Simulation summary

Compound; Symmetry; Case; Theory; Work of adhesion to Zn(0001) by a learned potential, on a structure that it relaxed and DFT didn't [J/m²]; Wetting ratio with Zn(0001) by a learned potential, on a structure that it relaxed and DFT didn't
SnGe; F-43m; partner: Zn(0001), face: (1 1 1); a learned potential, on a structure that it relaxed and DFT didn't; 1.29; 1.071